DFT results

crystal	space group	case	method	remark	result
LuPt2B	P6222, #180	electrons in the conduction band	HSE06 + SOC	-	highest power factor over relaxation time (300 K) 4.9 ×10¹⁰ W/(m K² s); highest power factor over relaxation time (600 K) 15 ×10¹⁰ W/(m K² s); highest power factor over relaxation time (900 K) 23 ×10¹⁰ W/(m K² s)
Sr6MgAg2	Immm, #71	-	r²SCAN	-	formation energy -0.14 eV/atom
Ta2MoAu	P4/mmm, #123	-	r²SCAN	-	colour CIELAB (L*) 78; colour CIELAB (a*) -3; colour CIELAB (b*) 1; colour CIELAB (C*) 3
Fe2CoPd5	Pbam	-	r²SCAN	-	magnetic moment 1.29 μB/atom
MgPbS2(11-20) surface	R-3m, #166	d_slab = 5.8 Å	r2SCAN+rVV10	-	surface electron affinity 3.83 eV
Rh2Zr3Cd	Fmmm, #69	-	mBEEF	-	formation energy -0.30 eV/atom
antifluorite dicalcium silicide	-	-	r²SCAN	-	mean on site force constant (Ca) 63 N/m; mean on site force constant (Si) 80 N/m
SrMg(100)/CaO(100) interface	-	-	r2SCAN+rVV10 with HSE06 band edges	this method failed a lab check: a barrier's change between two metals on one substrate	electron barrier 1.41 eV; hole barrier 3.90 eV